Simulation summary

ordered Zn0.5Cd0.5Se (space group Cm); Stillinger-Weber (force field); energy relative to the composition-weighted average of CdSe and ZnSe in their P63mc forms: 16.13 meV/atom